DFT results

r²SCAN gives orthorhombic AuPd4 (space group Immm, #71) (remark: the magnetic order is undecided) a net magnetic moment of 1.29 μB/formula unit. r²SCAN predicts that LiBa3CeMgCd4As7 (space group Pm) has a net magnetic moment of 0.00 μB/formula unit. r²SCAN gives triclinic Mo3W2In2O10 (space group P-1, #2) a net magnetic moment of 0.00 μB/formula unit. PBE gives cryolite-type sodium yttrium chloride (space group P21/c, #14) a net magnetic moment of 0.00 μB/formula unit. LDA gives rhombohedral GaMnSbS (space group R3m, #160) (remark: not the ground state) a net magnetic moment of 4.93 μB/formula unit. r²SCAN gives orthorhombic Ru2PrB2 (space group Fddd, #70) (remark: 4f moments left out) a net magnetic moment of 0.00 μB/formula unit. r2SCAN+rVV10 gives monoclinic Cd2TaB3O9 (space group C2/c, #15) a net magnetic moment of 0.00 μB/formula unit. r²SCAN predicts that tetragonal Ag2NiFe (space group P4mm, #99) (remark: another spin order may be lower) has a net magnetic moment of 3.73 μB/formula unit. r²SCAN gives rhombohedral Bi14Zr21CsN14 (space group R-3, #148) a net magnetic moment of 0.00 μB/formula unit. r²SCAN gives BaPd2O4 (space group I41/a) a net magnetic moment of 1.99 μB/formula unit. PBEsol gives rhombohedral Al4Co (space group R-3m, #166) (remark: another spin order may be lower) a net magnetic moment of 0.58 μB/formula unit. r²SCAN predicts that tetragonal MnVZr2Ge2 (space group P-4m2, #115) has a net magnetic moment of 0.00 μB/formula unit.